## CoSb2O3Br2 (P-1)
r2SCAN+U+rVV10 results
shear modulus: 11 GPa
Young's modulus: 28 GPa

## YAlWO6 (P-31c), conduction-band electrons
r2SCAN+SOC results
Seebeck coefficient at 600 K (doping 1e+18 per cm³): -648 μV/K
Seebeck coefficient at 600 K (doping 1e+19 per cm³): -450 μV/K
Seebeck coefficient at 600 K (doping 1e+20 per cm³): -261 μV/K
Seebeck coefficient at 600 K (doping 1e+21 per cm³): -117 μV/K

## interface between largely disordered HfPt and amorphous ZrO2, with 7 O/nm² at the interface
r2SCAN with HSE06 band edges results
remark: a learned potential made the glass; doubtful
hole barrier: 4.065 eV

## AgGaP2S6 (C2), electrons
HSE06+SOC results
Seebeck coefficient at 300 K (doping 1e+18 per cm³): -370 μV/K
Seebeck coefficient at 300 K (doping 1e+19 per cm³): -183 μV/K
Seebeck coefficient at 300 K (doping 1e+20 per cm³): -55 μV/K
Seebeck coefficient at 300 K (doping 1e+21 per cm³): -47 μV/K